Computed values

At the r2SCAN shifted to the HSE06 gap level, LiGdRhSb (F-43m) shows a 589 nm absorption coefficient due to k-conserving transitions of 33 per μm and an ideal solar cell efficiency for a 0.5 μm thick absorber with direct absorption only of 24.1 %.
At the r²SCAN level, Ir2PdZn6 (P-31m) shows a ΔHf of -0.28 eV atom⁻¹.
According to r²SCAN, the (110) surface of HgZn3Se4 (Pmn21) has a surface energy per unit area of 0.30 J/m2.
At the r²SCAN level, YHfNi2Al4 (Amm2) (remark: metallic, and in good metals electrons carry most of the heat) shows a K/μ of 1.53, a longitudinal speed of sound of 6.02 km s⁻¹, a speed of sound (transverse waves) of 3.56 km s⁻¹, a mean sound speed of 3.95 km s⁻¹, a characteristic Debye temperature Θ of 463 K and a minimum phonon thermal conductivity of 1.1 W/(m K).
At the r²SCAN level, Nd2OSeF2 (P6_3/m) shows an energy separation ΔE to the next valence band of 0.00 eV.
According to r2SCAN+U, perovskite KCoF3 (Pm-3m) has an incompressibility of 82 GPa. Experimentally, it has a bulk modulus of 75.19 GPa (perovskite, 298 K, isothermal, ultrasonic pulse).
According to r²SCAN, Sr3Al (Pnma) has a magnetic moment per atom of 0.24 μB per atom.
At the r²SCAN level, SrNiRh (Imma) shows a volume dependence of the magnetic moment, ∂ln m/∂ln V of 6.50 and a hydrostatic bulk modulus of 97.1 GPa.
According to r2SCAN+rVV10, C13H15BrO3 (P2_1) has a band-gap shift per unit pressure of -103 meV/GPa, a computed volume deformation potential of the band gap aV of 1.03 eV, a computed rate of change of the minimum vertical gap with the natural logarithm of volume of 2.05 eV and a hydrostatic bulk modulus of 10.0 GPa.
At the r²SCAN level, Rh4Ge3Si (Pm) shows a n(Rh 4d) per atom summed over filled states of 8.4, an occupied Rh 4d band centre relative to EF of -2.86 eV, a n(Ge 4s) per atom summed over filled states of 1.4, an occupied Ge 4s band centre relative to EF of -9.07 eV, a n(Ge 4p) per atom summed over filled states of 2.6 and an occupied Ge 4p band centre relative to EF of -3.86 eV.
According to r2SCAN with HSE06 band edges, the N(O) defect in strontium lanthanum gallate (SrLaGaO4) (I4mm) (site 4b, x/a = 0, y/b = 0.5, z/c = 0.15) (remark: further charges may be stable) has an emission FWHM at 300 K for electron capture in charge state 0 of 0.60 eV.
At the r2SCAN shifted to the HSE06 gap with spin–orbit coupling level, Tl2ZnBr3Cl (P2_1/m) shows a direct-transition absorption onset at α = 1 × 10⁴ cm⁻¹ of 3.91 eV, a computed optical absorption onset relative to Eg of 0.12 eV, a direct-transition absorption onset at α = 10 × 10⁴ cm⁻¹ of 4.32 eV, a 589 nm absorption coefficient due to k-conserving transitions of 0.00 per μm and an ideal solar cell efficiency for a 0.5 μm thick absorber with direct absorption only of 0.1 %.
According to r²SCAN, HfIrPdZn (I-4m2) has a bare Drude plasma energy of 5.10 eV, a lowest principal unscreened plasma frequency of 2.68 eV, an energy of the lowest plasmon mode of 14.56 eV, an αs (opaque sample) of 41 %, a visible light transmittance of a 10 nm film of 26 % and a hyperbolic bandwidth of 0.00 eV.
According to GGA-PBEsol, the V(Al)⁰ defect (13-fold site) in RuGa2Al6 (P31m) (27-atom simulation cell) has a DOS near EF (about ±0.4 eV) of 0.336 states/eV per atom.
At the r²SCAN level, Zn2Sn3O8 (C2/m) shows a first moment of the normalized zinc partial phonon density of states of 181 cm⁻¹, a first moment of the normalized tin partial phonon density of states of 207 cm⁻¹ and a first moment of the normalized oxygen partial phonon density of states of 462 cm⁻¹.
According to r²SCAN, PrZn11 (I41/amd) has a shortest Zn–Zn distance of 2.57 angstrom and a NN Pr–Zn separation of 3.25 angstrom.